Simulation summary

| Formula | Space group | System | Method | Remark | Result | expt. |
|---|---|---|---|---|---|---|
| bixbyite In2O3 | Ia-3 | +1.5% biaxial strain in the (111) plane | DFT (PBEsol) | - | lowest optical phonon frequency at Γ (imaginary shown as negative) 94.97 1/cm | - |
| C6H4ClNO2 | P1 | at 2 GPa | r2SCAN+D3(BJ) | - | lowest optical phonon frequency at Γ (imaginary shown as negative) 84.34 1/cm | - |
| NaRhSSe | R3m | - | N12 | - | lowest optical phonon frequency at Γ (imaginary shown as negative) 105.4 1/cm | - |
| CdAs$_2$ (cadmium diarsenide) | I4$_1$22 | +1.6% axial strain along [001] at fixed cross-section | DFT (PBEsol) | - | lowest optical phonon frequency at Γ (imaginary shown as negative) 48.55 1/cm | - |
| Cs$_2$KRhCl$_6$ | Fm-3m | - | PET-OMat-S (machine-learned potential) | - | lowest optical phonon frequency at Γ (imaginary shown as negative) 12.66 1/cm | - |
| VWTi$_2$Si$_4$ | Pmm2 | - | SevenNet-l3i5 (machine-learned potential) | - | lowest optical phonon frequency at Γ (imaginary shown as negative) 82.20 1/cm | - |
| B$_2$PSb | P-4m2 | in the B$_2$PAs lattice | DFT (PBEsol) | - | lowest optical phonon frequency at Γ (imaginary shown as negative) 189.7 1/cm | - |
| Li$_4$OCl$_2$ | I4/mmm | - | DFT (PBEsol) | - | lowest optical phonon frequency at Γ (imaginary shown as negative) 127.5 1/cm; ⟨ε$_∞$⟩ 3.123; orientationally averaged refractive index in the long-wavelength limit 1.767; birefringence Δn (n$_e$ − n$_o$) -0.006 | - |
| BaSrGe | F-43m | - | r2SCAN meta-GGA | - | lowest optical phonon frequency at Γ (imaginary shown as negative) 98.76 1/cm | - |
| Ga$_2$SiSe | I-42d | (100)-plane biaxial strain: +1% | r2SCAN meta-GGA | - | lowest optical phonon frequency at Γ (imaginary shown as negative) 74.05 1/cm; ⟨ε$_∞$⟩ 11.13; orientationally averaged refractive index in the long-wavelength limit 3.336 | - |
| VMnIrNi | Pmmm | -1% uniaxial strain along [100] | MACE-MPA-0 (machine-learned potential) | - | lowest optical phonon frequency at Γ (imaginary shown as negative) 143.9 1/cm | - |
| Ca$_2$Co$_3$Zn | R-3m | - | r2SCAN meta-GGA | - | lowest optical phonon frequency at Γ (imaginary shown as negative) 120.2 1/cm | - |
| WP2 | C2/m | -3% uniaxial strain along [100] | r2SCAN meta-GGA | - | lowest optical phonon frequency at Γ (imaginary shown as negative) 133.7 1/cm | - |
| TaMo7 | P4/mmm | - | HSE06 hybrid DFT | - | lowest optical phonon frequency at Γ (imaginary shown as negative) 141.0 1/cm | - |
| CaTe (calcium telluride) | P6$_3$/mmc | - | r2SCAN meta-GGA | - | lowest optical phonon frequency at Γ (imaginary shown as negative) 84.78 1/cm | - |
| Ta$_2$O$_5$ (tantalum pentoxide) | Cmmm | (010)-plane biaxial strain: +1.6% | r2SCAN meta-GGA | doubtful: two programs disagree under PBEsol | lowest optical phonon frequency at Γ (imaginary shown as negative) -194.2 1/cm | - |
| CaO2 | C2/c | +1% uniaxial strain along [010] | r2SCAN meta-GGA | - | lowest optical phonon frequency at Γ (imaginary shown as negative) 169.7 1/cm; ⟨ε$_∞$⟩ 3.198; orientationally averaged refractive index in the long-wavelength limit 1.788 | unstrained CaO2 (tetragonal, I4/mmm): refractive index = 1.895 (at 589 nm) |
| Sn$_3$O$_4$ (tritin tetroxide) | P2$_1$/c | (100)-plane biaxial strain: +3.6% | rVV10 | - | lowest optical phonon frequency at Γ (imaginary shown as negative) 70.18 1/cm | - |
| ferroelectric LiNbO3 | R3c | - | DFT (PBEsol) | - | lowest optical phonon frequency at Γ (imaginary shown as negative) 148.9 1/cm; isotropic average of the lattice thermal conductivity tensor at 300 K 4.152 W/(m K); lattice thermal conductivity κ$_⊥$ (normal to c) at 300 K 3.731 W/(m K); lattice thermal conductivity in the c direction at 300 K 4.993 W/(m K); average κ$_L$ at 300 K (isotopically pure) 4.158 W/(m K) | thermal conductivity = 4.18 W/(m K), thermal conductivity = 4.5 W/(m K) (single crystal, in the basal plane, 300 K), thermal conductivity = 4.4 W/(m K) (single crystal, along c, 300 K) |
| Hf4InAl | P-6m2 | - | DFT (PBEsol) | - | lowest optical phonon frequency at Γ (imaginary shown as negative) 57.10 1/cm | - |
| FeRhCoSi | F-43m | -1% strain applied along the [001] axis | DFT (PBEsol) | - | lowest optical phonon frequency at Γ (imaginary shown as negative) 134.9 1/cm | - |
| KIBr$_2$ | R-3m | - | r2SCAN meta-GGA | - | lowest optical phonon frequency at Γ (imaginary shown as negative) 55.14 1/cm; ⟨ε$_∞$⟩ 2.861; orientationally averaged refractive index in the long-wavelength limit 1.692; birefringence Δn (n$_e$ − n$_o$) 0.636 | - |
| Zn$_3$HgSn$_8$ | Pm-3m | - | DFT (PBEsol) | - | lowest optical phonon frequency at Γ (imaginary shown as negative) 37.84 1/cm | - |
| BaLaCuO$_4$ | I4mm | - | r2SCAN meta-GGA | - | lowest optical phonon frequency at Γ (imaginary shown as negative) 99.18 1/cm | - |
| Ta$_2$PdSb$_3$ | P-4m2 | in the Zr$_2$PdSb$_3$ lattice | DFT (PBEsol) | - | lowest optical phonon frequency at Γ (imaginary shown as negative) 67.81 1/cm | - |
| Ge$_2$MnSe$_4$ | R-3m | - | r2SCAN+rVV10 | - | lowest optical phonon frequency at Γ (imaginary shown as negative) 36.51 1/cm | - |
| YMnF$_6$ | Fm-3m | - | DFT-LDA | - | lowest optical phonon frequency at Γ (imaginary shown as negative) -49.01 1/cm | - |
| MgZn$_4$Se$_2$Te$_3$ | R3m | +2% strain applied along the [1-100] axis | r2SCAN meta-GGA | - | lowest optical phonon frequency at Γ (imaginary shown as negative) 28.50 1/cm | - |
| La$_4$WAs$_2$Te | P2/m | - | PET-MAD-S 1.6 (machine-learned potential) | - | lowest optical phonon frequency at Γ (imaginary shown as negative) -55.76 1/cm | - |
| triclinic RbSnAlF6 | No. 1 | - | DFT (PBEsol) | - | lowest optical phonon frequency at Γ (imaginary shown as negative) 53.04 1/cm; ⟨ε$_∞$⟩ 2.466; orientationally averaged refractive index in the long-wavelength limit 1.570 | - |
| MgScCu$_4$ | F-43m | - | PET-OMat-S (machine-learned potential) | - | lowest optical phonon frequency at Γ (imaginary shown as negative) 103.5 1/cm | - |
| VZn$_2$Al | P4/mmm | - | r2SCAN meta-GGA | - | lowest optical phonon frequency at Γ (imaginary shown as negative) 167.7 1/cm | - |